Calculated properties

| compound | symmetry | case | functional | CBM effective mass [m0] |
|---|---|---|---|---|
| rhombohedral CsLi2P | R-3m | - | r²SCAN+rVV10 | 0.32 |
| rhombohedral Sb2S2Se | R-3m | - | rev-vdW-DF2 | 0.16 |
| monoclinic Ca2Ti2SnO8 | C2/m | - | r2SCAN | 2.80 |
| triclinic sodium dichromate | P-1 | - | r2SCAN | 24.00 |
| rhombohedral Cs3Y2(NH2)9 | R-3c | - | r2SCAN | 0.45 |
| SrCu(SeO4)2 | P-1 | - | r2SCAN | 44.00 |
| rhombohedral KBiTe2 | R-3m | - | r²SCAN+rVV10 | 0.19 |
| trigonal CsCaNdBr6 | P-31c | - | r²SCAN+rVV10 | 8.90 |
| trigonal KMgIrCl6 | P-31c | - | r²SCAN+rVV10 | 14.00 |
| Li2HgGeS2Se2 | Fmm2 | +2% biaxial strain in the (001) plane, other dimensions held | GLLB-SC | 0.20 |
| monoclinic Tl3Bi2NpS6 | C2/m | - | r²SCAN+rVV10 | 0.29 |
| monoclinic naphthalene | P21/c | - | HSE06+D3 | 3.64 |
| monoclinic BiGaV2S6 | P21/m | - | r²SCAN+rVV10 | 7.40 |
| rhombohedral strontium hexafluorogermanate | R-3 | - | BLYP | 0.67 |
| tetragonal Sc2GaAlN4 | I-4 | - | PBEsol | 1.66 |
| Pb2CuNpO6 | C2/m | - | r2SCAN | 4.50 |